Computed values

Formula, Symmetry, Functional, Spin polarisation P(EF) [%]
Ta₆CrMn₅, Cmmm, r²SCAN, -43
Ba₂HgF₈, Immm, r²SCAN, -48
YbPt(CO₃)₂, P-1, r²SCAN, -100
Ag₂NiO₃, P-3m1, r2SCAN+U, 100